1. terbium disulfide [P2_1/c, monoclinic]: HSE06 S (undoped, highest-σ direction, 600 K) 347 uV/K, S (undoped, highest-σ direction, 900 K) 264 uV/K, intrinsic Seebeck coefficient along the second most conductive axis at 600 K -6 uV/K, intrinsic Seebeck coefficient along the second most conductive axis at 900 K 16 uV/K, undoped Seebeck coefficient along the third-best conducting direction at 600 K -931 uV/K, undoped Seebeck coefficient along the third-best conducting direction at 900 K -664 uV/K
2. Ca3AsCl3 [Pm-3m, cubic]: HSE06 with spin-orbit coupling where it matters, at 300 K HSE06 hole DOS mass 0.81 m0
3. SrSnGeO5 [C2/c]: r2SCAN energy above the convex hull 0.0 meV/atom, cohesion energy 5.19 eV/atom, mass density 5.50 g/cm3, formation enthalpy with spin-orbit coupling -2.295 eV/atom
4. BaCaGdNbO6 [P222, orthorhombic]: r2SCAN (remark: the magnetic order is undecided) total magnetic moment per atom 0.7 μB/atom
5. MnIrGa [P-62m]: r2SCAN unscreened plasma frequency 3.32 eV, rms Fermi velocity ⟨v_F²⟩^(1/2) 3.97 ×10⁵ m/s, bulk resistivity × electron mean free path 18.2 ×10⁻¹⁶ Ω m², ωp,min 2.46 eV, plasma frequency along the direction where it is highest 3.68 eV, ρλ product along the best axis 14.7 ×10⁻¹⁶ Ω m²
6. TiVGeN [P-3m1, trigonal]: r2SCAN cell volume per atom 12 Å³/atom
7. Hf4Zr3N8 [C2/m, monoclinic]: r2SCAN C44 156 GPa, C55 157 GPa, C66 157 GPa, C15 -1.6 GPa, C25 0.2 GPa, C35 -1.5 GPa
8. PrCuSn [P6_3/mmc, hexagonal]: r2SCAN reflectance (λ = 450 nm) 35 %, reflectance (λ = 550 nm) 37 %, reflectance (λ = 633 nm) 45 %, reflectance (λ = 650 nm) 47 %